Computed values

Calculations on SrBeF4 (Cmcm) with r²SCAN+U, scaled to measurement yield a r²SCAN+U emission energy E_em of Mn²⁺ of 2.53 eV.